At the r2SCAN+U level, Ba2CoO6Ru (Cm) shows an effective electron mass in the a direction of 1.4 mₑ and a b-axis electron effective mass of 2.5 mₑ.